Computed values

With DFT (r2SCAN), we obtain for stannite CuZn2InS4 (remark: signs depend on the cell's orientation) a piezoelectric matrix element e14 (stress-charge form) of 0.15 C m⁻² and a piezoelectric matrix element e36 (stress-charge form) of 0.23 C m⁻².

Calculations on NiIn2SnO6 in R3 with r2SCAN+U and HSE06 (remark: signs depend on the cell's orientation) yield a piezoelectric matrix element e11 (stress-charge form) of 0.02 C m⁻², a piezoelectric matrix element e14 (stress-charge form) of 0.13 C m⁻², a piezoelectric matrix element e15 (stress-charge form) of 0.03 C m⁻², a piezoelectric matrix element e22 (stress-charge form) of 0.12 C m⁻², a piezoelectric matrix element e31 (stress-charge form) of -0.19 C m⁻² and a piezoelectric matrix element e33 (stress-charge form) of -0.85 C m⁻².

Calculations on Ga3AlSb4 in P-43m with r2SCAN+rVV10 and r2SCAN (remark: signs depend on the cell's orientation) yield a piezoelectric matrix element e14 (stress-charge form) of -0.18 C m⁻².

With r2SCAN+rVV10 and r2SCAN, we obtain for In2Te2Se in Cc (remark: signs depend on the cell's orientation) a piezoelectric matrix element e31 (stress-charge form) of -0.11 C m⁻², a piezoelectric matrix element e32 (stress-charge form) of -0.15 C m⁻², a piezoelectric matrix element e33 (stress-charge form) of 0.07 C m⁻² and a piezoelectric matrix element e35 (stress-charge form) of -0.03 C m⁻².

With DFT (r2SCAN), we obtain for MgNb4O10 in P1 (remark: signs depend on the cell's orientation) a piezoelectric matrix element e31 (stress-charge form) of 0.07 C m⁻², a piezoelectric matrix element e32 (stress-charge form) of 0.12 C m⁻², a piezoelectric matrix element e33 (stress-charge form) of -0.46 C m⁻², a piezoelectric matrix element e34 (stress-charge form) of 0.07 C m⁻², a piezoelectric matrix element e35 (stress-charge form) of 0.31 C m⁻² and a piezoelectric matrix element e36 (stress-charge form) of 0.26 C m⁻².

Calculations on C6H15NO8 in P21 with r2SCAN+rVV10 and r2SCAN (remark: signs depend on the cell's orientation) yield a piezoelectric matrix element e34 (stress-charge form) of 0.09 C m⁻² and a piezoelectric matrix element e36 (stress-charge form) of 0.01 C m⁻².

Calculations on Y4Al4O11 in Pm with DFT (r2SCAN) (remark: signs depend on the cell's orientation) yield a piezoelectric matrix element e31 (stress-charge form) of -0.14 C m⁻², a piezoelectric matrix element e32 (stress-charge form) of -0.05 C m⁻², a piezoelectric matrix element e33 (stress-charge form) of 0.08 C m⁻² and a piezoelectric matrix element e35 (stress-charge form) of -0.04 C m⁻².

With DFT (r2SCAN), we obtain for Mg2InNbO6 in R3 (remark: signs depend on the cell's orientation) a piezoelectric matrix element e11 (stress-charge form) of -0.33 C m⁻², a piezoelectric matrix element e14 (stress-charge form) of 0.20 C m⁻², a piezoelectric matrix element e15 (stress-charge form) of 0.79 C m⁻², a piezoelectric matrix element e22 (stress-charge form) of 0.39 C m⁻², a piezoelectric matrix element e31 (stress-charge form) of -0.04 C m⁻² and a piezoelectric matrix element e33 (stress-charge form) of -0.14 C m⁻².

With DFT (r2SCAN), we obtain for BaLaZnNbO6 in P1 (remark: signs depend on the cell's orientation) a piezoelectric matrix element e11 (stress-charge form) of 0.05 C m⁻², a piezoelectric matrix element e12 (stress-charge form) of -0.35 C m⁻², a piezoelectric matrix element e13 (stress-charge form) of 0.43 C m⁻², a piezoelectric matrix element e14 (stress-charge form) of -0.11 C m⁻², a piezoelectric matrix element e15 (stress-charge form) of -0.26 C m⁻² and a piezoelectric matrix element e16 (stress-charge form) of 0.03 C m⁻².

With r2SCAN+rVV10 and r2SCAN, we obtain for BiCu2AlSe4 in I-42m (remark: signs depend on the cell's orientation) a piezoelectric matrix element e14 (stress-charge form) of 0.83 C m⁻² and a piezoelectric matrix element e36 (stress-charge form) of 0.20 C m⁻².

With r2SCAN+rVV10 and HSE06, we obtain for AgMn2InSe4 in I-42m (remark: signs depend on the cell's orientation) a piezoelectric matrix element e14 (stress-charge form) of -0.18 C m⁻² and a piezoelectric matrix element e36 (stress-charge form) of -0.15 C m⁻².

Calculations on Hg2ZnS3 in Cmc21 with DFT (r2SCAN) (remark: signs depend on the cell's orientation) yield a piezoelectric matrix element e15 (stress-charge form) of -0.29 C m⁻², a piezoelectric matrix element e24 (stress-charge form) of -0.29 C m⁻², a piezoelectric matrix element e31 (stress-charge form) of -0.33 C m⁻², a piezoelectric matrix element e32 (stress-charge form) of -0.36 C m⁻² and a piezoelectric matrix element e33 (stress-charge form) of 0.53 C m⁻².

With r2SCAN+U and HSE06, we obtain for Zn2Co3O8 in P63mc (remark: signs depend on the cell's orientation) a piezoelectric matrix element e15 (stress-charge form) of 0.03 C m⁻², a piezoelectric matrix element e31 (stress-charge form) of 0.23 C m⁻² and a piezoelectric matrix element e33 (stress-charge form) of 0.05 C m⁻².

Calculations on BaAu2SnSe3S in P1 with r2SCAN+rVV10 and r2SCAN (remark: signs depend on the cell's orientation) yield a piezoelectric matrix element e21 (stress-charge form) of -0.11 C m⁻², a piezoelectric matrix element e22 (stress-charge form) of -0.02 C m⁻², a piezoelectric matrix element e23 (stress-charge form) of 0.09 C m⁻², a piezoelectric matrix element e24 (stress-charge form) of 0.00 C m⁻², a piezoelectric matrix element e25 (stress-charge form) of 0.02 C m⁻² and a piezoelectric matrix element e26 (stress-charge form) of 0.00 C m⁻².

With r2SCAN+rVV10 and r2SCAN, we obtain for Sr2MgBiSb in Cmc21 (remark: signs depend on the cell's orientation) a piezoelectric matrix element e15 (stress-charge form) of -0.01 C m⁻², a piezoelectric matrix element e24 (stress-charge form) of -0.24 C m⁻², a piezoelectric matrix element e31 (stress-charge form) of 0.09 C m⁻², a piezoelectric matrix element e32 (stress-charge form) of -0.42 C m⁻² and a piezoelectric matrix element e33 (stress-charge form) of 0.46 C m⁻².

Calculations on BaLaCuO2(BO3) in P4bm with r2SCAN and HSE06 (remark: signs depend on the cell's orientation) yield a piezoelectric matrix element e15 (stress-charge form) of 0.22 C m⁻², a piezoelectric matrix element e31 (stress-charge form) of 0.15 C m⁻² and a piezoelectric matrix element e33 (stress-charge form) of 1.33 C m⁻².